Simulation summary

Y2C (P-3m1) | PET-OMAD-S (machine-learned potential) | volume of the unit cell: 67.99 Å³ | number of atoms in the cell: 3
Ru12YB6 (R-3m) | LDA+SOC | volume of the unit cell (hexagonal axes, Z = 3): 680.1 Å³ | volume per atom: 11.93 Å³